DFT results

Q: What does r2SCAN meta-GGA give for Bi2O5(331) (space group C2/c, No. 15)?
A: The specific surface energy is 0.43 J/m2.

Task: estimate the r²SCAN+U result for Tl2CrF5 (space group P4/mmm, No. 123).
Answer: average Bader charge of Tl 0.89 e, average Bader charge of Cr 2.05 e and average Bader charge of F -0.77 e

Q: What does r2SCAN meta-GGA give for Ca3HfNb3N8 (space group R-3m)?
A: The average Bader charge of Ca is 1.43 e, the average Bader charge of Hf is 2.31 e, the average Bader charge of Nb is 2.34 e and the average Bader charge of N is -1.71 e.

Task: estimate the PET-OMat-S (machine-learned potential) result for TiTaCN (space group P31m, No. 157).
Answer: V/N 11.5 Å³ per atom

Q: What does r2SCAN meta-GGA give for BaCu3O4 (space group Cmmm, No. 65) (at T = 300 K)?
A: The frequency below which phonons contribute 50% of κ_L is 68 cm⁻¹ and the frequency below which phonons contribute 90% of κ_L is 247 cm⁻¹.

Task: estimate the r2SCAN meta-GGA result for Ca2Ag9Zn3 (space group C222, No. 21).
Answer: average Bader charge of Ca 1.42 e, average Bader charge of Ag -0.38 e and average Bader charge of Zn 0.19 e

Q: What does HSE06 hybrid DFT give for the complex formed by Hf incorporated on the Al sublattice and the Al vacancy in θ-aluminium oxide?
A: The net magnetic moment of the defect with charge -1 is 1 μB and the net magnetic moment of the defect with charge -2 is 0 μB.

Q: What does r2SCAN meta-GGA give for Ca2CuTaO6 (space group P2_1/m, No. 11)?
A: The ρ × λ (worst axis) is 887 ×10⁻¹⁶ Ω m².

Task: estimate the TM result for HfAuMn (space group I4mm, No. 107) (lattice parameters set to HfPdMn values).
Answer: magnetic moment 0.00 Bohr magnetons per atom

Q: What does r²SCAN+rVV10 with HSE06 band edges give for Fd-3m HfMo2(110) on F-43m ZnS(110) (remark: this method failed a lab check: a barrier's change between two metals on one substrate)?
A: The n-type Schottky barrier height is 0.78 eV and the p-type Schottky barrier height is 2.63 eV.

Q: What does r2SCAN meta-GGA give for Ca4AgAu3 (space group Pmm2, No. 25)?
A: The ħω_p (intraband, unscreened) is 4.56 eV, the lowest principal unscreened plasma frequency is 3.96 eV, the lowest-energy plasmon is 8.17 eV, the −ε′/ε″ (633 nm) is 0.63, the solar absorptance of an opaque sample is 36 % and the visible light transmittance of a 10 nm film is 45 %.

Q: What does PET-MAD-S 1.6 (machine-learned potential) give for Zr2VN (space group Immm, No. 71)?
A: The V/N is 16.2 Å³ per atom.

Task: estimate the r²SCAN+rVV10 result for Fm-3m CdO(100) on R-3c AlF3(10-14).
Answer: work of separation 0.588 J/m2, shortest film–substrate distance 1.82 Å and interfacial dipole shift -2.73 eV

Task: estimate the r2SCAN meta-GGA result for La4P3O4 (space group Amm2, No. 38).
Answer: occupation n_5d per La atom 1.3, DOS-weighted average of E − E_F over occupied La 5d states -3.68 eV, occupation n_4f per La atom 0.2, DOS-weighted average of E − E_F over occupied La 4f states -2.84 eV, occupation n_3p per P atom 3.6 and DOS-weighted average of E − E_F over occupied P 3p states -2.49 eV

Q: What does r²SCAN+rVV10 give for Ca2FeCoB2 (space group P-4m2)?
A: The compression modulus is 55 GPa.

Q: What does r2SCAN meta-GGA give for Ba4InSn3 (space group Pmm2, No. 25) (remark: metallic, and in good metals electrons carry most of the heat)?
A: The Pugh's ratio B/G is 1.63, the v_l is 3.17 km s⁻¹, the transverse sound velocity is 1.84 km s⁻¹, the average speed of sound is 2.04 km s⁻¹, the T_Debye is 177 K and the minimum lattice thermal conductivity is 0.32 W m-1 K-1.